DFT results

Within r²SCAN + SOC, In4BiAgS8 (R3m) (remark: The undoped crystal's own electrons and holes change the coefficient by 10 μV/K or more up to 10¹⁸ per cm³ at 300 K, up to 10¹⁹ at 600 K and up to 10²⁰ at 900 K, and the second set's often at heavier doping and lower temperature too. Those values, of which some even have their sign reversed, hang on the gap, and on giving electrons and holes the same relaxation time. r2SCAN usually makes a gap too narrow. HSE06 gives these bands a gap of 0.66 eV) is found to have a undoped conductivity over relaxation time (a, 300 K) of 0.0064 ×10¹⁸ per Ω m s, a undoped conductivity over relaxation time (a, 600 K) of 0.36 ×10¹⁸ per Ω m s, a undoped conductivity over relaxation time (a, 900 K) of 1.5 ×10¹⁸ per Ω m s, a undoped conductivity over relaxation time (c, 300 K) of 0.0079 ×10¹⁸ per Ω m s, a undoped conductivity over relaxation time (c, 600 K) of 0.44 ×10¹⁸ per Ω m s and a undoped conductivity over relaxation time (c, 900 K) of 1.9 ×10¹⁸ per Ω m s. Y3Pd2Si3 (Cmcm) was studied in r²SCAN + SOC (remark: The undoped crystal's own electrons and holes change the coefficient by 10 μV/K or more up to 10²¹ per cm³ at 300 K, up to 10²¹ at 600 K and up to 10²¹ at 900 K, and the second set's often at heavier doping and lower temperature too. Those values hang on the overlap, and on giving electrons and holes the same relaxation time. HSE06 gives these bands no gap), where its undoped conductivity over relaxation time (300 K) equals 130 ×10¹⁸ per Ω m s, its undoped conductivity over relaxation time (600 K) equals 130 ×10¹⁸ per Ω m s and its undoped conductivity over relaxation time (900 K) equals 130 ×10¹⁸ per Ω m s. ZnWO4 (P21/c) was studied in r²SCAN + SOC (remark: The undoped crystal's own electrons and holes change the coefficient by 10 μV/K or more up to 10¹⁸ per cm³ at 900 K, and the second set's often at heavier doping and lower temperature too. Those values hang on the gap, and on giving electrons and holes the same relaxation time. r2SCAN usually makes a gap too narrow. HSE06 gives these bands a gap of 2.03 eV), where its undoped conductivity over relaxation time (best conducting, 600 K) equals 0.00023 ×10¹⁸ per Ω m s, its undoped conductivity over relaxation time (best conducting, 900 K) equals 0.015 ×10¹⁸ per Ω m s, its undoped conductivity over relaxation time (second, 600 K) equals 0.00014 ×10¹⁸ per Ω m s, its undoped conductivity over relaxation time (second, 900 K) equals 0.0088 ×10¹⁸ per Ω m s, its undoped conductivity over relaxation time (third, 600 K) equals 5.9e-05 ×10¹⁸ per Ω m s and its undoped conductivity over relaxation time (third, 900 K) equals 0.0036 ×10¹⁸ per Ω m s. Within r²SCAN + SOC, CdSnGeAsP (P1) (remark: The undoped crystal's own electrons and holes change the coefficient by 10 μV/K or more up to 10²⁰ per cm³ at 300 K, up to 10²⁰ at 600 K and up to 10²⁰ at 900 K, and the second set's often at heavier doping and lower temperature too. Those values, of which some even have their sign reversed, hang on the overlap, and on giving electrons and holes the same relaxation time. r2SCAN can close a real gap. HSE06 gives these bands a gap of 0.04 eV) is found to have a undoped conductivity over relaxation time (third, 300 K) of 4.4 ×10¹⁸ per Ω m s, a undoped conductivity over relaxation time (third, 600 K) of 6.6 ×10¹⁸ per Ω m s and a undoped conductivity over relaxation time (third, 900 K) of 10 ×10¹⁸ per Ω m s. Bi4Ba8OF2 (I4/mmm) was studied in r²SCAN + SOC (remark: The undoped crystal's own electrons and holes change the coefficient by 10 μV/K or more up to 10¹⁹ per cm³ at 300 K, up to 10¹⁹ at 600 K and up to 10²⁰ at 900 K, and the second set's often at heavier doping and lower temperature too. Those values hang on the gap, and on giving electrons and holes the same relaxation time. r2SCAN usually makes a gap too narrow. HSE06 gives these bands a gap of 0.38 eV), where its undoped conductivity over relaxation time (300 K) equals 0.78 ×10¹⁸ per Ω m s, its undoped conductivity over relaxation time (600 K) equals 2.2 ×10¹⁸ per Ω m s and its undoped conductivity over relaxation time (900 K) equals 3.6 ×10¹⁸ per Ω m s. Within HSE06 + SOC, SrZnBi2 (I4/mmm) is found to have a undoped conductivity over relaxation time (a, 300 K) of 81 ×10¹⁸ per Ω m s, a undoped conductivity over relaxation time (a, 600 K) of 130 ×10¹⁸ per Ω m s, a undoped conductivity over relaxation time (a, 900 K) of 180 ×10¹⁸ per Ω m s, a undoped conductivity over relaxation time (c, 300 K) of 6.4 ×10¹⁸ per Ω m s, a undoped conductivity over relaxation time (c, 600 K) of 9.0 ×10¹⁸ per Ω m s and a undoped conductivity over relaxation time (c, 900 K) of 11 ×10¹⁸ per Ω m s. Within HSE06 + SOC, ordered Ba1.5Sr0.5Ge (Ibam) is found to have a undoped conductivity over relaxation time (a, 300 K) of 0.013 ×10¹⁸ per Ω m s, a undoped conductivity over relaxation time (a, 600 K) of 0.39 ×10¹⁸ per Ω m s, a undoped conductivity over relaxation time (a, 900 K) of 1.6 ×10¹⁸ per Ω m s, a undoped conductivity over relaxation time (b, 300 K) of 0.0020 ×10¹⁸ per Ω m s, a undoped conductivity over relaxation time (b, 600 K) of 0.067 ×10¹⁸ per Ω m s and a undoped conductivity over relaxation time (b, 900 K) of 0.30 ×10¹⁸ per Ω m s. SnInSe3 (P-1) was studied in HSE06 + SOC, where its undoped conductivity over relaxation time (300 K) equals 89 ×10¹⁸ per Ω m s, its undoped conductivity over relaxation time (600 K) equals 89 ×10¹⁸ per Ω m s and its undoped conductivity over relaxation time (900 K) equals 90 ×10¹⁸ per Ω m s. Within r²SCAN + SOC, BeP2 (P4_12_12) is found to have a undoped conductivity over relaxation time (a, 900 K) of 0.00064 ×10¹⁸ per Ω m s and a undoped conductivity over relaxation time (c, 900 K) of 0.0011 ×10¹⁸ per Ω m s. Within HSE06 + SOC, PtZrSi (Pnma) is found to have a undoped conductivity over relaxation time (c, 300 K) of 15 ×10¹⁸ per Ω m s, a undoped conductivity over relaxation time (c, 600 K) of 22 ×10¹⁸ per Ω m s and a undoped conductivity over relaxation time (c, 900 K) of 29 ×10¹⁸ per Ω m s. defect chalcopyrite CdGa2Te4 (I-4) was studied in r²SCAN + SOC, where its undoped conductivity over relaxation time (a, 900 K) equals 0.0015 ×10¹⁸ per Ω m s and its undoped conductivity over relaxation time (c, 900 K) equals 0.0014 ×10¹⁸ per Ω m s. SrS3 (P-42_1m) was studied in r²SCAN + SOC, where its undoped conductivity over relaxation time (a, 900 K) equals 0.00017 ×10¹⁸ per Ω m s and its undoped conductivity over relaxation time (c, 900 K) equals 7.5e-05 ×10¹⁸ per Ω m s. Within r²SCAN + SOC, arsenopyrite-type FeAsSe (remark: The undoped crystal's own electrons and holes change the coefficient by 10 μV/K or more up to 10¹⁹ per cm³ at 600 K and up to 10²⁰ at 900 K, and the second set's often at heavier doping and lower temperature too. Those values, of which some even have their sign reversed, hang on the gap, and on giving electrons and holes the same relaxation time. r2SCAN usually makes a gap too narrow) is found to have a undoped conductivity over relaxation time (best conducting, 300 K) of 8.5e-05 ×10¹⁸ per Ω m s, a undoped conductivity over relaxation time (best conducting, 600 K) of 0.050 ×10¹⁸ per Ω m s, a undoped conductivity over relaxation time (best conducting, 900 K) of 0.55 ×10¹⁸ per Ω m s, a undoped conductivity over relaxation time (second, 300 K) of 6e-05 ×10¹⁸ per Ω m s, a undoped conductivity over relaxation time (second, 600 K) of 0.043 ×10¹⁸ per Ω m s and a undoped conductivity over relaxation time (second, 900 K) of 0.49 ×10¹⁸ per Ω m s. Within r²SCAN + SOC, LaAg2BiS4 (P2/m) (remark: The undoped crystal's own electrons and holes change the coefficient by 10 μV/K or more up to 10¹⁹ per cm³ at 900 K, and the second set's often at heavier doping and lower temperature too. Those values hang on the gap, and on giving electrons and holes the same relaxation time. r2SCAN usually makes a gap too narrow. HSE06 gives these bands a gap of 1.05 eV) is found to have a undoped conductivity over relaxation time (600 K) of 0.0061 ×10¹⁸ per Ω m s and a undoped conductivity over relaxation time (900 K) of 0.14 ×10¹⁸ per Ω m s. Within r²SCAN + SOC, As2Se3 (C2/m) (remark: The undoped crystal's own electrons and holes change the coefficient by 10 μV/K or more up to 10¹⁸ per cm³ at 600 K and up to 10¹⁹ at 900 K, and the second set's often at heavier doping and lower temperature too. Those values, of which some even have their sign reversed, hang on the gap, and on giving electrons and holes the same relaxation time. r2SCAN usually makes a gap too narrow. HSE06 gives these bands a gap of 1.03 eV) is found to have a undoped conductivity over relaxation time (600 K) of 0.013 ×10¹⁸ per Ω m s and a undoped conductivity over relaxation time (900 K) of 0.23 ×10¹⁸ per Ω m s. Rh3SmC (Pm-3m) was studied in r²SCAN + SOC (remark: The undoped crystal's own electrons and holes change the coefficient by 10 μV/K or more up to 10²⁰ per cm³ at 300 K, up to 10²¹ at 600 K and up to 10²¹ at 900 K, and the second set's often at heavier doping and lower temperature too. Those values, of which some even have their sign reversed, hang on the overlap, and on giving electrons and holes the same relaxation time. r2SCAN can close a real gap. In the DFT code and without spin-orbit coupling, HSE06 gives these bands no gap), where its undoped conductivity over relaxation time (300 K) equals 120 ×10¹⁸ per Ω m s, its undoped conductivity over relaxation time (600 K) equals 120 ×10¹⁸ per Ω m s and its undoped conductivity over relaxation time (900 K) equals 130 ×10¹⁸ per Ω m s.